Within r2SCAN+rVV10, Rb2Pt3S4 in Fmmm, no. 69 is found to have a unit cell volume (Z = 4) of 878.8 Å³.

Ni4AuIn in C2/m, no. 12 was studied in PBEsol, where its cell volume equals 154.7 Å³ and its number of formula units Z equals 2.

Within r2SCAN+rVV10, GaN in P-6m2, no. 187 is found to have a unit cell volume of 52.50 Å³, a number of atoms in the cell of 4 and a volume per atom of 13.13 Å³.

Within SevenNet-0 (machine-learned potential), Li2Cu3F6 in C2/m, no. 12 is found to have a conventional cell volume of 267.3 Å³, a number of atoms in the cell of 22 and a volume per atom of 12.15 Å³.

PbBi2Te4 in I-4m2, no. 119 was studied in GFN1-xTB (tight binding), where its cell volume equals 452.7 Å³, its number of formula units Z equals 2 and its volume per atom equals 32.34 Å³.

Sn2SiN4 in Imma, no. 74 was studied in PBEsol, where its unit-cell volume equals 321.7 Å³, its number of formula units Z equals 4 and its volume per atom equals 11.49 Å³.

Within r2SCAN+rVV10, HgV2O6 in C2/m, no. 12 is found to have a volume of the unit cell of 216.5 Å³, a number of atoms in the cell of 18 and a volume per atom of 12.03 Å³.

Th2B2C3 in C2/m was studied in r2SCAN, where its unit cell volume (14 atoms) equals 192.4 Å³.

LaYO3 in P3m1, no. 156 was studied in PBE, where its unit cell volume (Z = 1) equals 76.73 Å³.

Within HSE06, α-ThC2 is found to have a volume of the unit cell (12 atoms) of 185.5 Å³.

Within EAM (force field), Fe4Pd2Pt3 in Fmm2, no. 42 is found to have a conventional cell volume of 470.5 Å³, a number of atoms in the cell of 36 and a volume per atom of 13.07 Å³.

Within HSE06, Gd3YO6 in Ia-3, no. 206 is found to have a conventional cell volume of 1242 Å³ and a number of atoms in the cell of 80.